V4AlSnC2 in P-6m2
functional: DFT-r2SCAN
maximum ρλ over the transport axes: 48.3 ×10⁻¹⁶ Ω m²

YGa3Al2 in C2/c
functional: DFT-r2SCAN
maximum ρλ over the transport axes: 25.6 ×10⁻¹⁶ Ω m²